crystal  space group  method  average Bader volume of Sc [Å^3]  average Bader volume of Au [Å^3]
AuSc₂  P6̄2m  r2SCAN  12.9  39.0